DFT results

tetragonal TiRb₃Cl₄F₂ [I4/mmm] was studied in HSE, where its calculated band gap equals 3.70 eV.